r2SCAN gives Zn3Mn2Cr4N3 (space group C2/c) a nitrogen 2p occupation number per atom of 4.3 and a mean energy of the filled nitrogen 2p states measured from the Fermi level of -5.99 eV.
r²SCAN+rVV10 gives Ni5SbSe2 (space group I4/mmm) a selenium 4p occupation number per atom of 4.5 and a mean energy of the filled selenium 4p states measured from the Fermi level of -4.21 eV.
r2SCAN predicts that Ba3Fe2Sn7 (space group Cmmm) has a barium 5p occupation number per atom of 6.0, a mean energy of the filled barium 5p states measured from the Fermi level of -13.54 eV, an iron 3d occupation number per atom of 6.7, a mean energy of the filled iron 3d states measured from the Fermi level of -2.90 eV, a tin 5s occupation number per atom of 1.6 and a mean energy of the filled tin 5s states measured from the Fermi level of -7.10 eV.
r2SCAN predicts that PtAg2Ga8 (space group C2/m) has a gallium 4p occupation number per atom of 2.0 and a mean energy of the filled gallium 4p states measured from the Fermi level of -4.18 eV.
r2SCAN predicts that RhPtBa2O6 (space group C2/m) has a barium 5p occupation number per atom of 5.9, a mean energy of the filled barium 5p states measured from the Fermi level of -11.40 eV, a platinum 5d occupation number per atom of 7.6, a mean energy of the filled platinum 5d states measured from the Fermi level of -4.29 eV, a rhodium 4d occupation number per atom of 7.1 and a mean energy of the filled rhodium 4d states measured from the Fermi level of -3.10 eV.
r²SCAN+rVV10 gives C7H3Cl2N (space group C2/m) a carbon 2p occupation number per atom of 2.7, a band center ε_2p − E_VBM of occupied C states of -4.68 eV, a hydrogen 1s occupation number per atom of 0.7, a band center ε_1s − E_VBM of occupied H states of -5.35 eV, a nitrogen 2p occupation number per atom of 3.5 and a band center ε_2p − E_VBM of occupied N states of -2.97 eV.
r2SCAN gives Ga3Zn2Ba2 (space group C2/m) a barium 5p occupation number per atom of 6.0, a mean energy of the filled barium 5p states measured from the Fermi level of -13.97 eV, a zinc 3d occupation number per atom of 10, a mean energy of the filled zinc 3d states measured from the Fermi level of -7.51 eV, a gallium 4s occupation number per atom of 1.4 and a mean energy of the filled gallium 4s states measured from the Fermi level of -6.23 eV.
r2SCAN gives Sr2MnPt4Sn3 (space group P-4m2) a tin 5p occupation number per atom of 3.0 and a mean energy of the filled tin 5p states measured from the Fermi level of -3.32 eV.
r²SCAN+rVV10 gives C7H5Cl2O2Re (space group P21/m) an oxygen 2p occupation number per atom of 4.4, a band center ε_2p − E_VBM of occupied O states of -6.39 eV, a chlorine 3p occupation number per atom of 5.4 and a band center ε_3p − E_VBM of occupied Cl states of -2.24 eV.
r2SCAN predicts that In4Ni2Y3 (space group P-6) has an yttrium 4d occupation number per atom of 2.1, a mean energy of the filled yttrium 4d states measured from the Fermi level of -2.10 eV, a nickel 3d occupation number per atom of 8.9, a mean energy of the filled nickel 3d states measured from the Fermi level of -1.76 eV, an indium 5s occupation number per atom of 1.1 and a mean energy of the filled indium 5s states measured from the Fermi level of -5.95 eV.
r2SCAN predicts that Zn17Lu2 (space group P63/mmc) has a lutetium 5d occupation number per atom of 3.2, a mean energy of the filled lutetium 5d states measured from the Fermi level of -2.35 eV, a lutetium 4f occupation number per atom of 14, a mean energy of the filled lutetium 4f states measured from the Fermi level of -5.33 eV, a zinc 3d occupation number per atom of 10 and a mean energy of the filled zinc 3d states measured from the Fermi level of -7.86 eV.
r²SCAN+U gives Ag6NiF12 (space group R-3) a silver 4d occupation number per atom of 9.5, a mean energy of the filled silver 4d states measured from the Fermi level of -2.28 eV, a nickel 3d occupation number per atom of 8.1, a mean energy of the filled nickel 3d states measured from the Fermi level of -2.56 eV, a fluorine 2p occupation number per atom of 5.7 and a mean energy of the filled fluorine 2p states measured from the Fermi level of -4.08 eV.
r2SCAN gives In15Mg4Ca (space group P4/mmm) an indium 5s occupation number per atom of 1.3, a mean energy of the filled indium 5s states measured from the Fermi level of -4.98 eV, an indium 5p occupation number per atom of 2.1 and a mean energy of the filled indium 5p states measured from the Fermi level of -3.34 eV.
r2SCAN predicts that InCu6O8 (space group Fm-3m) has a copper 3d occupation number per atom of 9.2, a mean energy of the filled copper 3d states measured from the Fermi level of -3.04 eV, an indium 5s occupation number per atom of 0.6, a mean energy of the filled indium 5s states measured from the Fermi level of -5.61 eV, an indium 5p occupation number per atom of 0.7 and a mean energy of the filled indium 5p states measured from the Fermi level of -4.51 eV.
r²SCAN+rVV10 gives C21H16FN (space group P-1) a fluorine 2p occupation number per atom of 5.3 and a band center ε_2p − E_VBM of occupied F states of -6.70 eV.
r2SCAN gives La7Co2In3 (space group Cmmm) a lanthanum 5d occupation number per atom of 2.2, a mean energy of the filled lanthanum 5d states measured from the Fermi level of -1.72 eV, a lanthanum 4f occupation number per atom of 0.2, a mean energy of the filled lanthanum 4f states measured from the Fermi level of -1.35 eV, a cobalt 3d occupation number per atom of 7.9 and a mean energy of the filled cobalt 3d states measured from the Fermi level of -2.27 eV.